HfTiZr2O8 in C222; DFT (r2SCAN); conventional cell volume: 324.4 Å³; number of atoms in the cell: 24
Pd2Ga3 in P-3m1; optB88-vdW; conventional cell volume: 86.08 Å³; number of formula units Z: 1
hexagonal niobium monoselenide in P-6m2; DFT (r2SCAN); conventional cell volume (Z = 1): 35.64 Å³
monoclinic lithium silver gallium oxide (Li2AgGa3O6) in C2/m; DFT-PBEsol; conventional cell volume: 270.8 Å³; number of formula units Z: 2; volume per atom: 11.28 Å³
orthorhombic sodium copper arsenide (Na2CuAs) in Cmcm; HSEsol; conventional cell volume (16 atoms): 329.0 Å³
monoclinic Br6CsI3Rb2 in C2/m; DFT (r2SCAN); conventional cell volume (Z = 2): 937.5 Å³
orthorhombic GeO4Si in Fdd2; DFT-PBEsol; conventional cell volume: 725.9 Å³; number of atoms in the cell: 48; volume per atom: 15.12 Å³
rhombohedral calcium nickel sulfide (Ca4NiS6) in R-3c; DFT-PBEsol; conventional cell volume (hexagonal axes, 66 atoms): 1332 Å³
monoclinic As4Hf2Ni3PdZr in Cm; DFT-PBEsol; conventional cell volume: 386.9 Å³; number of atoms in the cell: 22
orthorhombic cadmium mercury selenide (CdHgSe2) in Pmn21; Stillinger-Weber (force field); conventional cell volume: 223.3 Å³; number of formula units Z: 2
hexagonal lithium beryllium antimonide (LiBeSb) in P63mc; r2SCAN+rVV10; conventional cell volume (6 atoms): 100.7 Å³
monoclinic FNaO4SZn in C2/c; CAM-B3LYP; conventional cell volume (Z = 4): 374.1 Å³
rhombohedral tantalum carbosulfide in R3m; DFT-PBE; conventional cell volume (hexagonal axes, 15 atoms): 275.1 Å³; volume per atom: 18.34 Å³
monoclinic Ge3O8Sr2 in P21/c; r2SCAN0; conventional cell volume: 783.6 Å³; number of formula units Z: 4
tetragonal sodium iron osmium arsenide (Na4Fe2OsAs4) in I-42m; r2SCAN+rVV10; conventional cell volume (22 atoms): 436.9 Å³
tetragonal barium cobalt potassium nitride (Ba2CoKN) in P4/mmm; DFT-PBEsol; conventional cell volume (5 atoms): 127.7 Å³; volume per atom: 25.53 Å³
Bi2InSbS6 in Cm; PET-OMat-S+D3(BJ) (machine-learned potential); conventional cell volume: 473.1 Å³; number of formula units Z: 2
tetragonal Co-Ni-Al compound CoNi3Al2 in P4mm; MACE-MPA-0 (machine-learned potential); conventional cell volume (Z = 1): 69.62 Å³; volume per atom: 11.60 Å³
tetragonal lanthanum oxyfluoride in P4/nmm; DFT (r2SCAN); conventional cell volume: 95.40 Å³; number of atoms in the cell: 6
rhombohedral lanthanum copper aluminum germanide (LaCuAl4Ge2) in R-3m; DFT (r2SCAN); conventional cell volume (hexagonal axes, Z = 3): 475.2 Å³
hexagonal B5InN6 in P-62m; rev-vdW-DF2; conventional cell volume (Z = 1): 120.1 Å³; volume per atom: 10.01 Å³
tetragonal KNiPS4 in P42/mnm; PET-OMat-S (machine-learned potential); conventional cell volume: 785.5 Å³; number of formula units Z: 4; volume per atom: 28.05 Å³
orthorhombic bismuth scandium iridium oxide (BiScIrO6) in Pnc2; r2SCAN+rVV10; conventional cell volume: 443.2 Å³; number of atoms in the cell: 36; volume per atom: 12.31 Å³
WNi6Zn in P4/mmm; DFT (r2SCAN); conventional cell volume: 90.15 Å³; number of atoms in the cell: 8; volume per atom: 11.27 Å³